Simulation summary

Pd2Se3 in #63, nanosheet, 2 layers by rVV10 -> cleaving energy 0.4 J/m^2
Sn2Mn in #140 by optB88-vdW -> ΔEf 0.0 eV per atom [observed: formation enthalpy -0.0947 eV/atom (tetragonal, 298 K)]
Al5Ag3PtIr in #99 by WC -> mean density of states in a window of roughly ±0.2 eV centred on EF 0.302 states/eV per atom
TiGeO4 in #119, -3.6% biaxial strain in the (110) plane, other dimensions held by SG4 (remark: without LO-TO splitting) -> ω_max(Γ) 826 cm-1
TiNiO3 in #1 by r2SCAN+U -> Pugh ratio (K/G) 2.22, longitudinal acoustic velocity 7.95 km s⁻¹, transverse speed of sound 4.21 km s⁻¹, average elastic wave velocity vm 4.71 km s⁻¹, θD 648 K, minimum lattice thermal conductivity 1.9 W m-1 K-1
Ta2Nb3Mo2 in C2/m by r²SCAN -> shear modulus G 59.3 GPa, tensile modulus 162 GPa, negative ratio of transverse to axial strain 0.37, density ρ 11.4 g/cm^3, bulk modulus 206 GPa, elastic anisotropy (universal index) 0.47
Pd2LaBaAs2 in #164 by PBEsol+SOC -> mean density of states in a window of roughly ±0.2 eV centred on EF 0.293 states/eV per atom
MoCu2Br6 in #148, -1.2% biaxial strain in the (0001) plane by optB86b-vdW -> magnetic moment 0.2 Bohr magnetons per atom
RuCuLiF6 in #7 by r2SCAN shifted to the HSE06 gap -> calculated onset–gap separation (E_onset − E_gap) 0.00 eV, energy at which direct absorption first reaches 10 per micrometre 2.22 eV, α_dir(589 nm) 0.00 per μm, photovoltaic efficiency limit of a 0.5 μm film from direct optical transitions 18.9 %
TaNbIr in Fmmm by DFT-LDA -> mean density of states in a window of roughly ±0.2 eV centred on EF 0.856 states/eV per atom
C7H8OS2 in #29 by r2SCAN+rVV10 -> volume per atom 10 Å^3/atom
ULi2K2Te4 in #12 by r2SCAN+rVV10 -> minimum lithium–tellurium bond distance d_min 2.75 Å, minimum uranium–tellurium bond distance d_min 3.06 Å, minimum potassium–tellurium bond distance d_min 3.57 Å